Zr$_5$N$_6$ (C2/m) by DFT (PBEsol) -> logarithmic mean energy of the phonons that couple 34.6 meV, London penetration depth without defects 55 nm, coherence length without defects 70 nm, spread of the superconducting gap over the Fermi surface 23 %, product of λ and the phonons' mean square energy 1209 meV²
ScZrC$_2$ (R-3m), spin-orbit: if heavy by DFT (r2SCAN) -> logarithmic mean energy of the phonons that couple 44.2 meV, London penetration depth without defects in r2SCAN, with any correction for spin-orbit coupling 39 nm, coherence length without defects in r2SCAN, with any correction for spin-orbit coupling 335 nm, spread of the superconducting gap over the Fermi surface in r2SCAN, with any correction for spin-orbit coupling 86 %, product of λ and the phonons' mean square energy in r2SCAN, with any correction for spin-orbit coupling 1076 meV²
Ti$_8$CN$_3$ (Cmmm), spin-orbit: if heavy by DFT (r2SCAN) -> logarithmic mean energy of the phonons that couple 32.6 meV, product of λ and the phonons' mean square energy in r2SCAN, with any correction for spin-orbit coupling 492 meV²